DFT results

At the r2SCAN+rVV10 level, amorphous Zn58In42 oxide (remark: a learned potential made the glass) shows a κ_min (Cahill-Pohl, 300 K) of 0.92 W m-1 K-1, a glass-limit thermal conductivity from Cahill's formula for T ≫ ΘD of 1.0 W m-1 K-1, a longitudinal elastic wave speed of 5.10 km/s and a transverse sound velocity of 2.45 km/s.
According to r2SCAN+rVV10, C94H6 glass (mass density 3.468 g cm⁻³) (remark: a learned potential made the glass; the glass is under strong stress) has a κ_min (Cahill-Pohl, 300 K) of 1.8 W m-1 K-1, a glass-limit thermal conductivity from Cahill's formula for T ≫ ΘD of 7.1 W m-1 K-1, a longitudinal elastic wave speed of 17.3 km/s and a transverse sound velocity of 11.0 km/s.
At the r2SCAN+rVV10 level, Sb14Te86 glass (at.%) (remark: a learned potential made the glass; its conductivities tend to be high) shows a κ_min (Cahill-Pohl, 300 K) of 0.22 W m-1 K-1, a glass-limit thermal conductivity from Cahill's formula for T ≫ ΘD of 0.22 W m-1 K-1, a longitudinal elastic wave speed of 2.12 km/s and a transverse sound velocity of 1.14 km/s.
At the r2SCAN+rVV10 level, (In2O3)0.205(SnO2)0.349(ZnO)0.349(ZrO2)0.096 glass (remark: a learned potential made the glass) shows a κ_min (Cahill-Pohl, 300 K) of 0.95 W m-1 K-1, a glass-limit thermal conductivity from Cahill's formula for T ≫ ΘD of 1.1 W m-1 K-1, a longitudinal elastic wave speed of 5.24 km/s and a transverse sound velocity of 2.58 km/s.
According to r2SCAN+rVV10, amorphous Si70Y24Al6 oxynitride with 50% N (remark: a learned potential made the glass) has a κ_min (Cahill-Pohl, 300 K) of 1.3 W m-1 K-1, a glass-limit thermal conductivity from Cahill's formula for T ≫ ΘD of 1.6 W m-1 K-1, a longitudinal elastic wave speed of 7.21 km/s and a transverse sound velocity of 3.98 km/s.
According to r2SCAN+rVV10, (ZnO)0.75(SiO2)0.17(SnO2)0.08 glass (remark: a learned potential made the glass) has a κ_min (Cahill-Pohl, 300 K) of 0.96 W m-1 K-1, a glass-limit thermal conductivity from Cahill's formula for T ≫ ΘD of 1.1 W m-1 K-1, a longitudinal elastic wave speed of 5.18 km/s and a transverse sound velocity of 2.58 km/s.
At the r2SCAN+rVV10 level, amorphous Ge5Te79Se16 (remark: a learned potential made the glass; its conductivities tend to be high) shows a κ_min (Cahill-Pohl, 300 K) of 0.22 W m-1 K-1, a glass-limit thermal conductivity from Cahill's formula for T ≫ ΘD of 0.22 W m-1 K-1, a longitudinal elastic wave speed of 2.08 km/s and a transverse sound velocity of 1.09 km/s.
At the r2SCAN+rVV10 level, (In2O3)0.852(MgO)0.148 glass (remark: a learned potential made the glass) shows a κ_min (Cahill-Pohl, 300 K) of 0.91 W m-1 K-1, a glass-limit thermal conductivity from Cahill's formula for T ≫ ΘD of 1.0 W m-1 K-1, a longitudinal elastic wave speed of 5.10 km/s and a transverse sound velocity of 2.53 km/s.
At the r2SCAN+rVV10 level, Si0.72Zr0.21Al0.07O0.405N1.04 glass (remark: a learned potential made the glass) shows a κ_min (Cahill-Pohl, 300 K) of 1.4 W m-1 K-1, a glass-limit thermal conductivity from Cahill's formula for T ≫ ΘD of 1.8 W m-1 K-1, a longitudinal elastic wave speed of 7.88 km/s and a transverse sound velocity of 4.43 km/s.
At the r2SCAN+rVV10 level, (Al2O3)0.613(ZrO2)0.29(SiO2)0.097 glass (remark: a learned potential made the glass) shows a κ_min (Cahill-Pohl, 300 K) of 1.3 W m-1 K-1, a glass-limit thermal conductivity from Cahill's formula for T ≫ ΘD of 1.7 W m-1 K-1, a longitudinal elastic wave speed of 7.40 km/s and a transverse sound velocity of 3.98 km/s.
According to r2SCAN+rVV10, amorphous Ag17Se83 (remark: a learned potential made the glass; its conductivities tend to be high) has a κ_min (Cahill-Pohl, 300 K) of 0.30 W m-1 K-1, a glass-limit thermal conductivity from Cahill's formula for T ≫ ΘD of 0.31 W m-1 K-1, a longitudinal elastic wave speed of 2.41 km/s and a transverse sound velocity of 1.24 km/s.
At the r2SCAN+rVV10 level, B20C63N17 glass (at.%, mass density 2.877 g cm⁻³) (remark: a learned potential made the glass) shows a κ_min (Cahill-Pohl, 300 K) of 1.9 W m-1 K-1, a glass-limit thermal conductivity from Cahill's formula for T ≫ ΘD of 4.5 W m-1 K-1, a longitudinal elastic wave speed of 13.7 km/s and a transverse sound velocity of 7.86 km/s.
At the r2SCAN+rVV10 level, (In2O3)0.835(ZnO)0.165 glass (remark: a learned potential made the glass) shows a κ_min (Cahill-Pohl, 300 K) of 0.89 W m-1 K-1, a glass-limit thermal conductivity from Cahill's formula for T ≫ ΘD of 0.98 W m-1 K-1, a longitudinal elastic wave speed of 4.98 km/s and a transverse sound velocity of 2.45 km/s.
According to r2SCAN+rVV10, C42H29Si29 glass (mass density 2.321 g cm⁻³) (remark: a learned potential made the glass) has a κ_min (Cahill-Pohl, 300 K) of 1.7 W m-1 K-1, a glass-limit thermal conductivity from Cahill's formula for T ≫ ΘD of 2.6 W m-1 K-1, a longitudinal elastic wave speed of 9.49 km/s and a transverse sound velocity of 5.79 km/s.
According to r2SCAN+rVV10, Si0.79Al0.21O0.421N0.983 glass (remark: a learned potential made the glass) has a κ_min (Cahill-Pohl, 300 K) of 1.5 W m-1 K-1, a glass-limit thermal conductivity from Cahill's formula for T ≫ ΘD of 2.2 W m-1 K-1, a longitudinal elastic wave speed of 9.15 km/s and a transverse sound velocity of 5.23 km/s.
At the r2SCAN+rVV10 level, amorphous In54Sn24Zn14Si8 oxide (remark: a learned potential made the glass) shows a κ_min (Cahill-Pohl, 300 K) of 0.92 W m-1 K-1, a glass-limit thermal conductivity from Cahill's formula for T ≫ ΘD of 1.0 W m-1 K-1, a longitudinal elastic wave speed of 5.03 km/s and a transverse sound velocity of 2.57 km/s.
According to r2SCAN+rVV10, amorphous Hf50La34Al16 oxynitride with 21% N (remark: a learned potential made the glass) has a κ_min (Cahill-Pohl, 300 K) of 0.84 W m-1 K-1, a glass-limit thermal conductivity from Cahill's formula for T ≫ ΘD of 0.92 W m-1 K-1, a longitudinal elastic wave speed of 4.80 km/s and a transverse sound velocity of 2.43 km/s.
At the r2SCAN+rVV10 level, (Al2O3)0.72(Ta2O5)0.28 glass (remark: a learned potential made the glass) shows a κ_min (Cahill-Pohl, 300 K) of 1.1 W m-1 K-1, a glass-limit thermal conductivity from Cahill's formula for T ≫ ΘD of 1.2 W m-1 K-1, a longitudinal elastic wave speed of 5.47 km/s and a transverse sound velocity of 3.08 km/s.
At the r2SCAN+rVV10 level, (HfO2)0.57(TiO2)0.23(MgO)0.2 glass (remark: a learned potential made the glass) shows a κ_min (Cahill-Pohl, 300 K) of 0.98 W m-1 K-1, a glass-limit thermal conductivity from Cahill's formula for T ≫ ΘD of 1.1 W m-1 K-1, a longitudinal elastic wave speed of 5.08 km/s and a transverse sound velocity of 2.66 km/s.
At the r2SCAN+rVV10 level, amorphous C48H27B25 at 2.007 g/cm³ (remark: a learned potential made the glass) shows a κ_min (Cahill-Pohl, 300 K) of 1.9 W m-1 K-1, a glass-limit thermal conductivity from Cahill's formula for T ≫ ΘD of 3.3 W m-1 K-1, a longitudinal elastic wave speed of 10.6 km/s and a transverse sound velocity of 5.94 km/s.
According to r2SCAN+rVV10, amorphous Al71Si16Ba8Sr5 oxide (remark: a learned potential made the glass) has a κ_min (Cahill-Pohl, 300 K) of 1.1 W m-1 K-1, a glass-limit thermal conductivity from Cahill's formula for T ≫ ΘD of 1.4 W m-1 K-1, a longitudinal elastic wave speed of 6.33 km/s and a transverse sound velocity of 3.53 km/s.
At the r2SCAN+rVV10 level, (SnO2)0.864(In2O3)0.136 glass (remark: a learned potential made the glass) shows a κ_min (Cahill-Pohl, 300 K) of 0.96 W m-1 K-1, a glass-limit thermal conductivity from Cahill's formula for T ≫ ΘD of 1.1 W m-1 K-1, a longitudinal elastic wave speed of 5.29 km/s and a transverse sound velocity of 2.67 km/s.
At the r2SCAN+rVV10 level, (Al2O3)0.869(SiO2)0.131 glass (remark: a learned potential made the glass) shows a κ_min (Cahill-Pohl, 300 K) of 1.4 W m-1 K-1, a glass-limit thermal conductivity from Cahill's formula for T ≫ ΘD of 1.9 W m-1 K-1, a longitudinal elastic wave speed of 8.01 km/s and a transverse sound velocity of 4.44 km/s.
According to r2SCAN+rVV10, (HfO2)0.582(SiO2)0.36(Al2O3)0.058 glass (remark: a learned potential made the glass) has a κ_min (Cahill-Pohl, 300 K) of 0.92 W m-1 K-1, a glass-limit thermal conductivity from Cahill's formula for T ≫ ΘD of 1.0 W m-1 K-1, a longitudinal elastic wave speed of 4.77 km/s and a transverse sound velocity of 2.63 km/s.